DFT results

monolayer MoSSe (Se side down) on Al(111) was studied in r2SCAN+rVV10, where its unrelaxed work of separation equals 0.396 J/m², its spacing equals 3.331 Å, its work function of the contact equals 4.175 eV and its change of vacuum level on adding the sheet equals 0.900 eV.
Within r2SCAN+rVV10, Nb(110)/1L-WSSe (Se side down) is found to have a unrelaxed work of separation of 1.368 J/m², a spacing of 2.457 Å, a work function of the contact of 4.723 eV and a change of vacuum level on adding the sheet of 0.111 eV.
Within r2SCAN+rVV10, V(100)/1L-antimonene (remark: the sheet didn't stay whole) is found to have a unrelaxed work of separation of 3.687 J/m², a spacing of 1.955 Å, a work function of the contact of 3.965 eV and a change of vacuum level on adding the sheet of 0.529 eV.
Within r2SCAN+rVV10, monolayer MoTe2 on Bi(01-12) is found to have a unrelaxed work of separation of 0.356 J/m², a spacing of 3.72 Å, a work function of the contact of 4.15 eV and a change of vacuum level on adding the sheet of 0.0379 eV.
monolayer BiOI on Nb(110) was studied in r2SCAN+rVV10 (remark: the sheet didn't stay whole), where its unrelaxed work of separation equals 0.975 J/m², its spacing equals 2.55 Å, its work function of the contact equals 4.61 eV and its change of vacuum level on adding the sheet equals -0.456 eV.
Within r2SCAN+rVV10, monolayer SnO on TaS2 is found to have a unrelaxed work of separation of 0.259 J/m², a spacing of 3.44 Å, a work function of the contact of 6.13 eV and a change of vacuum level on adding the sheet of -0.686 eV.
Re(0001)/1L-PtTe<sub>2</sub> was studied in r2SCAN+rVV10, where its unrelaxed work of separation equals 1.71 J/m², its spacing equals 2.55 Å, its work function of the contact equals 5.12 eV and its change of vacuum level on adding the sheet equals -0.486 eV.
Rh(110)/1L-PtSe<sub>2</sub> was studied in r2SCAN+rVV10, where its unrelaxed work of separation equals 1.91 J/m², its spacing equals 2.13 Å, its work function of the contact equals 4.50 eV and its change of vacuum level on adding the sheet equals 0.531 eV.
Within r2SCAN+rVV10, Ru(10-11)/1L-MoSe<sub>2</sub> is found to have a unrelaxed work of separation of 1.49 J/m², a spacing of 2.27 Å, a work function of the contact of 5.08 eV and a change of vacuum level on adding the sheet of -0.493 eV.
Cu(110)/1L-PdSe<sub>2</sub> was studied in r2SCAN+rVV10 (remark: the sheet didn't stay whole), where its unrelaxed work of separation equals 1.576 J/m², its spacing equals 1.94 Å, its work function of the contact equals 4.505 eV and its change of vacuum level on adding the sheet equals 0.442 eV.
monolayer BiOI on Td-WTe2 was studied in r2SCAN+rVV10, where its unrelaxed work of separation equals 0.222 J/m², its spacing equals 3.63 Å, its work function of the contact equals 4.74 eV and its change of vacuum level on adding the sheet equals -0.0102 eV.
monolayer α-In2Se3 (tetrahedral In down) on Ti3C2Cl2 was studied in r2SCAN+rVV10, where its unrelaxed work of separation equals 0.233 J/m², its spacing equals 3.425 Å, its work function of the contact equals 4.272 eV and its change of vacuum level on adding the sheet equals 1.437 eV.